Calculations on orthorhombic Sr3Ag3Zn2 (space group No. 63) with r2SCAN meta-GGA yield an E_hull of 11 meV/atom, a cohesive energy Ec of 2.39 eV/atom, an electronic DOS g(EF) of 0.55 per eV per atom, a bare linear specific-heat coefficient γb of 10.40 mJ/(mol K²) and a ρ_calc of 5.63 g/cm3.
Calculations on Sr3Al2Sn4 (space group C2/m) with r2SCAN meta-GGA yield an E_hull of 4 meV/atom, a cohesive energy Ec of 3.40 eV/atom, an electronic DOS g(EF) of 0.07 per eV per atom, a bare linear specific-heat coefficient γb of 1.53 mJ/(mol K²), a ρ_calc of 4.91 g/cm3 and a ΔEf with SOC of -0.552 eV/atom.
Calculations on hexagonal Hf5FeSb3 (space group No. 189) with r2SCAN meta-GGA yield an E_hull of 41 meV/atom, a cohesive energy Ec of 5.38 eV/atom, an electronic DOS g(EF) of 0.53 per eV per atom, a bare linear specific-heat coefficient γb of 11.16 mJ/(mol K²), a ρ_calc of 12.01 g/cm3 and a ΔEf with SOC of -0.479 eV/atom.
With r2SCAN meta-GGA, we obtain for Y2Rh (space group C2/m) an E_hull of 34 meV/atom, a cohesive energy Ec of 5.19 eV/atom, an electronic DOS g(EF) of 0.86 per eV per atom, a bare linear specific-heat coefficient γb of 6.06 mJ/(mol K²) and a ρ_calc of 6.08 g/cm3.
Calculations on cubic Sc6CBi2 (space group No. 225) with r2SCAN meta-GGA yield an E_hull of 68 meV/atom, a cohesive energy Ec of 4.61 eV/atom, an electronic DOS g(EF) of 0.58 per eV per atom, a bare linear specific-heat coefficient γb of 12.33 mJ/(mol K²), a ρ_calc of 6.08 g/cm3 and a ΔEf with SOC of -0.549 eV/atom.
With r2SCAN+rVV10, we obtain for orthorhombic Ba2PtAs3 (space group No. 69) an E_hull of 77 meV/atom, a cohesive energy Ec of 4.32 eV/atom, an electronic DOS g(EF) of 0.43 per eV per atom, a bare linear specific-heat coefficient γb of 6.06 mJ/(mol K²), a ρ_calc of 7.09 g/cm3 and a ΔEf with SOC of -1.017 eV/atom.
Calculations on orthorhombic Ca3Bi2O (space group No. 63) with r2SCAN+rVV10 yield an E_hull of 38 meV/atom, a cohesive energy Ec of 4.12 eV/atom, an electronic DOS g(EF) of 0.13 per eV per atom, a bare linear specific-heat coefficient γb of 1.80 mJ/(mol K²), a ρ_calc of 5.83 g/cm3 and a ΔEf with SOC of -1.678 eV/atom.
With r2SCAN meta-GGA, we obtain for triclinic Fe4Ge (space group No. 2) an E_hull of 5 meV/atom, a cohesive energy Ec of 4.57 eV/atom, an electronic DOS g(EF) of 0.39 per eV per atom, a bare linear specific-heat coefficient γb of 4.60 mJ/(mol K²) and a ρ_calc of 8.11 g/cm3.